Calculations on the Zr-Ir-Pd-Al compound ZrIrPdAl in F-43m, No. 216 with r2SCAN meta-GGA yield a volume of the conventional unit cell of 259.1 Å³ and a number of formula units Z of 4.